formula & space group & case & method & remark & result \\
\hline
FeRhIr$_2$ & I4/mmm & - & r²SCAN+SOC & - & m$_{orb}$(Fe) for M ∥ a 0.088 Bohr magnetons; m$_{orb}$(Ir) for M ∥ a -0.012 Bohr magnetons \\
melt-quenched amorphous Ta$_{28.57}$O$_{71.43}$ & - & In replacing Ta (InTa), site average & HSE06 & this method missed its lab check; a learned potential made the glass; often inside a band & vertical trap level above the valence band edge for q = -3 → -4 5.15 eV; vertical transition level (-3 → -4), depth below the conduction band minimum -0.25 eV \\
CaNi$_2$Si & P6$_3$/mmc & neutral vacant Ni site (VNi), Ni-rich limit & r2SCAN & - & formation energy before relaxation 1.15 eV; change in total magnetic moment 0.0 Bohr magnetons \\
BiRuTe & P21/c & - & r²SCAN+SOC & The undoped crystal's own electrons and holes change the coefficient by 10 μV/K or more up to 10¹⁹ per cm³ at 600 K and up to 10²⁰ at 900 K, and the second set's often at heavier doping and lower temperature too. Those values, of which some even have their sign reversed, hang on the gap, and on giving electrons and holes the same relaxation time. r2SCAN usually makes a gap too narrow. HSE06 gives these bands a gap of 0.76 eV & 300 K thermoelectric power (TEP) without doping -4 μV K⁻¹; 600 K thermoelectric power (TEP) without doping -54 μV K⁻¹; 900 K thermoelectric power (TEP) without doping -63 μV K⁻¹ \\
La$_4$Ge$_5$Si$_2$ & P2/m & - & r2SCAN & - & elastic stiffness C11 114 GPa; elastic stiffness C12 54.6 GPa; elastic stiffness C13 39.7 GPa; elastic stiffness C22 138 GPa; elastic stiffness C23 52.8 GPa; elastic stiffness C33 120 GPa \\
CeTcIrSi2 & I-4m2 & - & r2SCAN & - & Ir 5d orbital occupancy per atom 8.0; normalized first moment of the occupied Ir 5d projected density of states about E$_F$ -3.34 eV; Si 3p orbital occupancy per atom 2.7; normalized first moment of the occupied Si 3p projected density of states about E$_F$ -3.63 eV \\
ScSiTe$_3$ & P$\bar{3}$1m & Sb replacing Te (SbTe) & r²SCAN+rVV10 with HSE06 band edges & - & zero-phonon line for hole capture in charge state -1 0.65 eV; Franck–Condon relaxation energy on hole trapping by the -1 charge state 0.15 eV; average phonon energy for hole capture in charge state -1 25 meV; Huang–Rhys factor S (lower bound, hole capture, q = -1) 5.9; crossing-point barrier for nonradiative multiphonon hole capture by the center in charge state -1 0.43 eV; peak emission energy E$_{em}$ for hole capture at charge -1 (if radiative) 0.50 eV \\
CaLa$_2$PtO$_6$ (001) & P2$_1$/c & a half layer of La termination above O, from the bulk band edges & HSE06 & - & surface ionization potential 4.15 eV \\
ordered Mg$_{0.25}$Zn$_{0.75}$Zr & P4/mmm & - & r2SCAN & metallic, and in good metals electrons carry most of the heat & Pugh's ductility index (B/G) 2.23; v$_l$ 5.05 km s⁻¹; transverse sound velocity 2.67 km s⁻¹; average sound velocity 2.99 km s⁻¹; T$_{Debye}$ 333 K; κ$_{min}$ 0.81 W/m·K \\
SrPt$_3$Ge & Cmcm & - & r2SCAN & - & Sr 4d partial density of states at the Fermi level per eV per Sr atom 0.083; Pt 5d partial density of states at the Fermi level per eV per Pt atom 0.17; Ge 4s partial density of states at the Fermi level per eV per Ge atom 0.026; Ge 4p partial density of states at the Fermi level per eV per Ge atom 0.25 \\
Ag$_2$SiTe$_3$ & Cmc2$_1$ & p-type conduction & HSE06+SOC & - & thermoelectric power (TEP) at 300 K with doping of 1e+18 per cubic centimetre 403 μV K⁻¹; thermoelectric power (TEP) at 300 K with doping of 1e+19 per cubic centimetre 218 μV K⁻¹; thermoelectric power (TEP) at 300 K with doping of 1e+20 per cubic centimetre 107 μV K⁻¹; thermoelectric power (TEP) at 300 K with doping of 1e+21 per cubic centimetre 42 μV K⁻¹ \\
TlNi$_3$O$_6$ & C2/m & - & r2SCAN & - & crystal density 6.77 g cm⁻³; cohesive energy 4.27 eV/atom \\
CoTa$_2$S$_6$ & C2/m & - & r²SCAN+rVV10 & - & effective mass of holes in the b direction 0.20 m₀; effective hole mass along a direction tilted 11° from the normal to the a–b plane 3.7 m₀ \\
PaPdSi & P3m1 & - & r2SCAN & - & Pa 6d partial density of states at the Fermi level per eV per Pa atom 0.83; Pa 5f partial density of states at the Fermi level per eV per Pa atom 1.50; Pd 4d partial density of states at the Fermi level per eV per Pd atom 0.10; Si 3p partial density of states at the Fermi level per eV per Si atom 0.17 \\
Ga$_4$As$_2$BiP & I$\bar{4}$ & +0.8% equibiaxial strain in (110) & HSE12s & - & theoretical direct band gap 0.638 eV; E$_{strained}$ − E$_{unstrained}$ 1.438 meV atom⁻¹; mean in-plane stress σ$_∥$ (positive = tensile) 1.181 GPa \\
AgScInAl & Pmmm & - & SCAN+rVV10 & - & heat of formation -0.39 eV/atom \\
RbCdCl$_3$ & Pnma & O replacing Cl (OCl), 4c lattice site at (0.47, 0.25, 0.1) in reduced coordinates & HSE06 & - & (1+/0) thermodynamic transition level above the valence band edge 1.38 eV; (1+/0) thermodynamic transition level below the conduction band edge 3.74 eV; (0/1-) thermodynamic transition level above the valence band edge 2.21 eV; (0/1-) thermodynamic transition level below the conduction band edge 2.91 eV \\
C$_{12}$H$_{12}$Br$_2$CdN$_2$ & C2/c & - & r²SCAN+rVV10 & - & m$_h$ at 2° to [001] 4.0 m₀; effective mass of holes in the b direction 43 m₀ \\
NiCo$_3$O$_8$ & R$\bar{3}$m & - & r²SCAN+U+rVV10 & - & paramagnetic Curie temperature θ$_p$ -65 K \\
In$_4$Al$_2$PN$_5$ & P3m1 & - & WC & doubtful: it includes the strain energy of another functional's geometry & heat of formation -0.37 eV/atom \\
Rh$_4$Ga$_3$Ge & R3 & - & MACE-MPA-0 (machine-learned potential) & - & VRH shear modulus G 71.40 GPa; VRH-averaged elastic modulus E 186.3 GPa; C$_{11}$ 252.8 GPa; C$_{12}$ 106.3 GPa; C$_{13}$ 109.4 GPa; C$_{33}$ 275.3 GPa \\
YMoO3 & Pnma & bands: r2scan & r2SCAN & - & W (frontier d-orbital bandwidth) 2.22 eV; maximum hopping amplitude t$_{max}$ of the frontier d bands 0.292 eV; spread of the on-site energies of the frontier d orbitals 0.23 eV \\
Na$_3$BP$_2$ & P2$_1$/c & Si replacing P (SiP), Wyckoff 4e, x = 0.0, y = 0.72, z = 0.36 & r²SCAN with HSE06 band edges & - & (0/1-) thermodynamic transition level above the valence band edge 1.28 eV; (0/1-) thermodynamic transition level below the conduction band edge 1.33 eV \\
HfTiN & Pmn2$_1$ & - & r2SCAN & - & compression modulus 202 GPa \\
OsSbSe & P2$_1$/c & N replacing Se (NSe) & r²SCAN with HSE06 band edges & further charges may be stable & emission FWHM at 300 K for electron capture in charge state 0 0.32 eV \\
Ba$_2$Nd$_2$Cu$_2$Ti$_2$O$_{11}$ & P4/mmm & - & r2SCAN & has imaginary modes; without LO-TO splitting & ω$_{max}$(Γ) 742 1/cm \\
NaMn$_3$CrTe$_5$ & Ama2 & - & r2SCAN & - & modulus of rigidity 23 GPa; tensile modulus 59 GPa \\
Sc$_5$ZrIn$_4$ & P4/mmm & - & r2SCAN & - & Drude plasma frequency 3.02 eV; rms Fermi velocity ⟨v_F²⟩^(1/2) 3.52 ×10⁵ m/s; ρ$_0$ × λ 22.0 ×10⁻¹⁶ Ω m²; plasma frequency along the direction where it is lowest 1.55 eV; largest principal plasma frequency 3.53 eV; resistivity–mean free path product along the best axis 16.6 ×10⁻¹⁶ Ω m² \\
Nb$_7$Pt & P4/mmm & - & r2SCAN & doubtful: the average over energy may be far from the value at the Fermi level itself, and can even change the other way & near-Fermi-level density of states (DOS, window half-width ≈ 0.2 eV) 0.707 states/eV per atom \\
La2BiO2 & I4/mmm & Cd substituting for Bi, 1 in 5 & BEEF-vdW & doubtful: it includes the strain energy of another functional's geometry & substitutional energy 0.91 eV \\
YAg$_3$Ga & Pmmn & - & r2SCAN & - & wavelength of the dip in reflectivity 610 nm; reflectivity at the dip 48 % \\
Ga$_5$As$_3$S$_3$ & Pmm2 & antisite S on the Ga sublattice (SGa), Wyckoff position 2h (0.5, 0.17, 0.5), at the chemical potential limit most favourable to the defect & r²SCAN with HSE06 band edges & - & energy of formation for net charge +1 with the electron chemical potential at the VBM 2.58 eV; energy of formation for net charge 0 with the electron chemical potential at the VBM 2.99 eV; energy of formation for net charge -1 with the electron chemical potential at the VBM 3.59 eV; energy of formation for net charge -2 with the electron chemical potential at the VBM 5.05 eV; energy of formation for net charge -3 with the electron chemical potential at the VBM 6.65 eV \\